DFT results

Calculations on BaAuGe2 (Cmcm) with r²SCAN yield a DOS(EF) of 0.26 per eV per atom.
Calculations on cadmium cobalt oxide (Cd₂CoO₄) (P2₁/c) with r2SCAN+U shifted to the HSE06 gap yield a calculated blueshift of the absorption onset from the bandgap of 0.34 eV, a photon energy hν at the 10 per micron onset of direct absorption of 2.49 eV, a direct-transition absorption coefficient α(589 nm) of 0.20 per μm and a theoretical maximum power conversion efficiency of a 0.5 μm thick solar cell from direct absorption of 15.6 %.